Calculated properties

Fe<sub>2</sub>GaP [#4] by PET-OMat-S (machine-learned potential) → unit cell volume 94.13 Å³, number of formula units Z 2, volume per atom 11.77 Å³
TaRuOs [Pnma] by DFT-PBE → conventional cell volume (Z = 4) 185.3 Å³